| Formula | Space group | System | Functional | Result |
|---|---|---|---|---|
| AgBi4F13 | #82 | - | r2SCAN shifted to the HSE06 gap | RI at 589 nm (polarization ⊥ c) 1.80; index of refraction along c at a wavelength of 589 nm 1.81 |
| TiVO4 | #31 | - | r2SCAN+U | Curie temperature (Tc) 30 K; molecular-field ordering temperature 41 K; Weiss constant θ 41 K; magnon bandwidth 33 meV; spin wave stiffness D 62 meV Å²; exchange stiffness constant 0.37 pJ/m |
| WO2F2 | #63 | - | r2SCAN+rVV10 | unit-cell edge length a 5.438 Å; cell length b 5.473 Å; lattice parameter c 8.299 Å; mass density 6.827 g/cm3; average distance from each atom to its closest neighbor 1.810 Å; W–neighbour distance averaged over the 6 closest atoms 1.914 Å |
| MnCo3Ga2 | #164 | (10-10) slab, outermost layer MnCo2Ga, subsurface Co2Ga2 | DFT-r2SCAN | local magnetic moment of the topmost Mn atoms 3.82 μ_B; local magnetic moment of the topmost Co atoms 1.63 μ_B |